DFT results

Crystal	Symmetry	Theory	Net moment per formula unit [μB]
YReNSeF₂	#166	r²SCAN+rVV10	0.00
Ag₂ZnSiO₄	#7	r²SCANh	0.00